DFT results

At the DFT (PBEsol) level, SrNb2O6 in P-31m, no. 162 shows a ΔEf of -2.94 eV/atom.